First-principles data

Task: estimate the PBEsol result for Al2 Ca1 P2 (R3̄m).
Answer: wavenumber of the lowest-lying optical phonon at the Brillouin zone centre (negative if imaginary) 119.7 cm-1